Simulation summary

We ran r2SCAN+U+rVV10 on CrHoBr6 in C2 (remark: 4f levels left out) and found that its energy above hull is 20 meV/atom, its density is 4.80 g/cm³ and its net moment without 4f moments is 3 μB per formula unit.

We ran r²SCAN on TmNaGe2O6 in C2/c (remark: 4f levels left out) and found that its energy above hull is 4 meV/atom and its density is 5.43 g/cm³.

We ran r2SCAN+U+rVV10 on Sn2TiCsCl8 in P-1 and found that its energy above hull is 74 meV/atom, its density is 3.32 g/cm³ and its formation energy with spin-orbit coupling is -1.550 eV/atom.

We ran r2SCAN+rVV10 on Ba2PF in P3m1 and found that its energy above hull is 118 meV/atom, its cohesive energy is 4.47 eV/atom and its density is 4.14 g/cm³.